First-principles data

We ran strained cells' levels (r2SCAN, without spin-orbit coupling) on SnMgSb2 (No. 122) (temperature: 600, bands: hse06, carriers: electrons, doping: 19) and found that its deformation potential constant E1 for electrons is 2.7 eV.